Calculated properties

SnC [Cm] was studied in GGA-PBEsol, where its theoretical density equals 6.681 g cm⁻³, its mean distance to the closest neighbouring atom equals 1.877 Å and its average nearest-neighbor distance around Sn (CN = 2) equals 2.289 Å.

Within r2SCAN + SOC, electrons in C6H4CuN5 [P-1] (remark: The electrons are so heavy that they may hop rather than move in bands, which the calculation assumes) is found to have a thermoelectric power (TEP) at 900 K with doping of 1e+18 per cubic centimetre of -803 uV/K, a thermoelectric power (TEP) at 900 K with doping of 1e+19 per cubic centimetre of -605 uV/K, a thermoelectric power (TEP) at 900 K with doping of 1e+20 per cubic centimetre of -407 uV/K and a thermoelectric power (TEP) at 900 K with doping of 1e+21 per cubic centimetre of -209 uV/K.

Within r²SCAN, KNbS6 [Cc] is found to have a shortest S–S distance of 2.05 Å, a distance between the nearest niobium and sulfur atoms of 2.49 Å and a distance between the nearest potassium and sulfur atoms of 3.28 Å.

ordered Sc0.25Al0.75N [Amm2] was studied in r²SCAN, where its theoretical density equals 3.31 g cm⁻³, its energy relative to competing phases equals 201 meV atom⁻¹ and its E_coh per atom equals 5.81 eV atom⁻¹.

RuCoP [Pnma] was studied in r²SCAN, where its plasma frequency ωp equals 2.85 eV, its Fermi-surface rms average of vF equals 2.65 ×10⁵ m/s, its ρ0λ product equals 19.9 ×10⁻¹⁶ Ω m², its smallest principal plasma frequency equals 2.56 eV, its plasma frequency along the direction where it is highest equals 3.17 eV and its electrical resistivity times electron mean free path (ρ·λ) for transport along the best axis equals 17.2 ×10⁻¹⁶ Ω m².

Within r²SCAN, LuMoO4Cl [P-1] is found to have a calculated direct band gap of 3.50 eV.

MgSc2 [Cmcm] was studied in r²SCAN, where its volume equals 24.0 Å³/atom.

Within the relaxation of a second structure type (r2SCAN), Ga2Au [Fm-3m] is found to have a calculated Kohn–Sham gap change on transformation to the rutile phase of 0.00 eV and a ΔV/V_initial (initial phase → rutile phase) of 16.7 %.

Cu5Ga2Al3O10 [R-3m] was studied in r²SCAN, where its G equals 78 GPa and its E equals 205 GPa.

Hole-type charge carriers in HgCu2GeTe2S2 [Fmm2] was studied in r2SCAN + SOC (remark: The undoped crystal's own electrons and holes change the coefficient by 10 μV/K or more up to 10²⁰ per cm³ at 300 K, up to 10²⁰ at 600 K and up to 10²¹ at 900 K, and the second set's often at heavier doping and lower temperature too. Those values, of which some even have their sign reversed, hang on the overlap, and on giving electrons and holes the same relaxation time. r2SCAN can close a real gap. HSE06 gives these bands a gap of 0.40 eV), where its maximum PF/τ at 300 K with a Seebeck coefficient of at least 100 μV/K in magnitude equals 13 ×10¹⁰ W/(m K² s).

Bi5La8Te [I-4] was studied in r²SCAN, where its adhesion work on the Mg(0001) surface (r2SCAN meta-GGA) equals 0.92 J m⁻² and its r2SCAN wetting ratio with Mg(0001) equals 0.751.

Within r²SCAN, GdZr2F11 [Ibam] is found to have an onset of opposite-spin states below the top of the valence band of 0.03 eV and a conduction band edge splitting ΔEc between spin channels of 0.24 eV.

4H-ZnS (-0.5% biaxial strain in the (11-20) plane) was studied in r²SCAN, where its median energy of optical excitations equals 6.866 eV, its elastic strain energy equals 0.482 meV atom⁻¹ and its average in-plane stress (σxx + σyy)/2 (tensile > 0) equals -0.695 GPa.

Na3ThC4O12 [R32] was studied in r²SCAN, where its 300 K effective density of valence-band states NV equals 1.7e+21 cm^-3, its energy separation to the next valence band of the same spin equals 0.00 eV and its splitting between the highest spin-up and highest spin-down valence states equals 0.02 eV.

AgZr4Si4 [C2/m] was studied in r²SCAN (remark: metallic, and in good metals electrons carry most of the heat), where its bulk-to-shear modulus ratio equals 1.55, its speed of sound (longitudinal) equals 6.63 km s⁻¹, its transverse sound velocity equals 3.90 km s⁻¹, its vm equals 4.33 km s⁻¹, its Debye temperature equals 495 K and its minimal lattice thermal conductivity (k_min) equals 1.2 W/(m·K).

Within r2SCAN with HSE06 band edges, a Ca vacancy in CaAs2O6 [P-31m] (in the growth that favours it most) is found to have a formation energy at the VBM for charge state +2 of 0.32 eV and a formation energy at the VBM for charge state -2 of 7.81 eV.

Within MS0, epsilon-Ti2N [P42/mnm] is found to have a density of states within about 0.4 eV of the Fermi energy of 0.471 states/eV per atom.

Within r²SCAN, TiNi3Te4 [P-43m] is found to have an incompressibility of 42 GPa.

As measured, MgSiO3 (enstatite, Pbca) has a thermal conductivity of 4.34 W/(m K) (293 K). Within PET-OMAD-S (machine-learned potential), MgSiO3 post-perovskite [Cmcm] is found to have an average lattice thermal conductivity at 300 K of 17.47 W/(m·K) and a mean κ_lat of the monoisotopic crystal at T = 300 K of 17.75 W/(m·K).

the hexagonal MoC(10-10)/rhombohedral Sr2NI(0001) interface was studied in r2SCAN+rVV10 with HSE06 band edges (remark: this method failed a lab check: a barrier's change between two metals on one substrate), where its electron injection barrier equals 1.88 eV and its hole injection barrier equals 0.92 eV.

glassy Nb-Te-O (cation ratio Nb:Te = 34:66) was studied in r²SCAN (remark: a learned potential made the glass), where its static dielectric constant equals 24.972.

Within r2SCAN + SOC, As4Se3 [R-3m] (remark: The undoped crystal's own electrons and holes change the coefficient by 10 μV/K or more up to 10¹⁹ per cm³ at 300 K, up to 10²⁰ at 600 K and up to 10²⁰ at 900 K, and the second set's often at heavier doping and lower temperature too. Those values, of which some even have their sign reversed, hang on the gap, and on giving electrons and holes the same relaxation time. r2SCAN usually makes a gap too narrow. HSE06 gives these bands a gap of 0.14 eV) is found to have an intrinsic conductivity per unit relaxation time (σ/τ) at T = 300 K of 1.5 ×10¹⁸ per Ω m s, an intrinsic conductivity per unit relaxation time (σ/τ) at T = 600 K of 7.0 ×10¹⁸ per Ω m s and an intrinsic conductivity per unit relaxation time (σ/τ) at T = 900 K of 14 ×10¹⁸ per Ω m s.

Within r2SCAN with HSE06 band edges, interstitial O in SrSeO3 [P21/m] (in the growth that favours it most) is found to have a formation energy at the VBM for charge state +1 of 1.90 eV, a formation energy at the VBM for charge state 0 of 2.62 eV, a formation energy at the VBM for charge state -1 of 4.62 eV and a formation energy at the VBM for charge state -2 of 8.05 eV.

Within HSE, Cr5InS8 [P1] is found to have a calculated energy band gap of 1.66 eV.

InPt2La2 [P4/mbm] was studied in PET-MAD-S 1.6 (machine-learned potential), where its heat of formation equals -1.17 eV atom⁻¹.

TiCr2Te2Se2 [Cm] (-1.5% uniaxial strain along [100]) was studied in PBEsol+DMFT, where its largest local d moment surviving at long times in the paramagnet equals 3.676 μB and its maximum short-time (τ = 0) d-shell moment equals 3.855 μB.

Within r²SCAN, ordered TiGe0.25Si0.75 [P21/m] is found to have a theoretical density of 4.81 g cm⁻³, an energy relative to competing phases of 14 meV atom⁻¹, an E_coh per atom of 5.33 eV atom⁻¹ and a D(EF) of 0.23 per eV per atom.

Within r²SCAN, PtCoY2Si4 [Amm2] is found to have an average QTAIM charge of Y of 1.72 e, an average QTAIM charge of Co of -1.04 e, an average QTAIM charge of Pt of -2.30 e and an average QTAIM charge of Si of -0.03 e.

Within r²SCAN, the 99Ru Mössbauer effect in PtRu2V [P4/mmm] is found to have an isomeric shift of ruthenium referred to Ru metal of -0.05 mm/s, an e²qQ for Ru of 0.08 mm/s, a principal EFG component Vzz at the Ru site of 1.04 ×10²¹ V/m² and an asymmetry parameter of the electric field gradient at Ru of 0.90.

Al2CoFe [Fm-3m] was studied in EAM (force field) (remark: without LO-TO splitting), where its highest optical phonon frequency at Γ equals 285 cm^-1.

monolayer PdS2 stacked on monolayer ZrS2 was studied in r2SCAN+rVV10 with HSE06 band edges, where its conduction-band offset (PdS2 minus ZrS2) equals 0.949 eV.

Au6SrSi [R-3m] was studied in r²SCAN, where its Fermi-level DOS projected onto Sr 4d orbitals (per eV per Sr atom) equals 0.31, its Fermi-level DOS projected onto Au 5d orbitals (per eV per Au atom) equals 0.091 and its Fermi-level DOS projected onto Si 3p orbitals (per eV per Si atom) equals 0.66.